Computed values

WC-type MoN (space group P6̄m2) was studied in PBEsol+DMFT, where its electronic specific heat coefficient equals 3.002 mJ/(mol K²). Sr₆Ge (space group P2₁/m) was studied in PET-OMat, harmonic, at constant volume, on a structure that the potential relaxed and DFT didn't, where its harmonic vibrational heat capacity at T = 298 K using a machine-learning force field (MLFF) equals 172.2 J/(mol K). KCaBe₂B₂O₆F (space group P3̄1c) was studied in r2SCAN, where its isochoric heat capacity CV at T = 50 K equals 25 J/(mol K), its isochoric heat capacity CV at T = 100 K equals 78 J/(mol K), its isochoric heat capacity CV at T = 200 K equals 153 J/(mol K), its isochoric heat capacity CV at T = 298 K equals 202 J/(mol K), its isochoric heat capacity CV at T = 600 K equals 274 J/(mol K) and its isochoric heat capacity CV at T = 1000 K equals 303 J/(mol K). Within r2SCAN, Zn₆Cu₃La₂ (space group P6̄2m) is found to have an energy above the convex hull of 102 meV per atom, an atomization energy per atom of 2.80 eV/atom, an electronic density of states at the Fermi level N(EF) of 0.54 per eV per atom, an unrenormalized Sommerfeld coefficient γ0 of 14.1 mJ/(mol K²) and a mass per unit volume of 7.11 g/cc.